Simulation summary

Formula & Symmetry & Functional & Result \\
\hline
W2ReS4Se2 & Cm & r2SCAN+D3(BJ) & volume of the unit cell (Z = 2) 336.7 Å³; volume per atom 18.70 Å³ \\
Cs4LiTiO4 & I-4 & DFT (PBE) & volume of the unit cell 925.8 Å³; number of formula units Z 2 \\
Rh4GaSi3 & R3, no. 146 & r2SCAN meta-GGA & volume of the unit cell (hexagonal axes, 24 atoms) 317.0 Å³; volume per atom 13.21 Å³ \\
Rb3InI4 & Cmmm, no. 65 & r2SCAN meta-GGA & unit cell volume (16 atoms) 778.9 Å³ \\
BaSnHf2O6 & Pmm2, no. 25 & SevenNet-l3i5 (machine-learned potential) & volume of the conventional unit cell 147.2 Å³; number of atoms in the cell 10; volume per atom 14.72 Å³ \\
LaZn3Al & I4mm, no. 107 & r2SCAN meta-GGA & unit-cell volume 197.1 Å³; number of atoms in the cell 10 \\
Pb2Si2CGe3 & Pmm2, no. 25 & r2SCAN meta-GGA & unit-cell volume (Z = 1) 184.3 Å³ \\
CO2 & P6422 & DFT (PBEsol) & cell volume V 72.60 Å³; number of formula units Z 3; volume per atom 8.066 Å³ \\
Ba2MnTiO6 & R-3m, no. 166 & r2SCAN+U & unit-cell volume (hexagonal axes) 782.4 Å³; number of atoms in the cell 60 \\
Sc3ZnN & Pm-3m, no. 221 & DFT (PBEsol) & volume of the unit cell 82.52 Å³; number of formula units Z 1 \\
LuGa3 & Pm-3m & r2SCAN meta-GGA & conventional cell volume 72.16 Å³; number of formula units Z 1; volume per atom 18.04 Å³ \\
Sn3SiGe4 & P-43m & rev-vdW-DF2 & unit cell volume 220.4 Å³; number of formula units Z 1 \\